Computed values

GaNi9Ge2 (P-3m1) was studied in HISS (remark: doubtful), where its conventional cell volume (12 atoms) equals 134.1 Å³.

Ni2Fe3Pd2 (R3m) was studied in SevenNet-0 (machine-learned potential), where its cell volume (hexagonal axes, Z = 3) equals 266.6 Å³.

Within MS1, PdPtAg10 (C2/m) is found to have a volume of the unit cell of 396.5 Å³ and a number of atoms in the cell of 24.

MgBeSe2 (C2) was studied in DFT-LDA, where its unit cell volume (8 atoms) equals 164.8 Å³.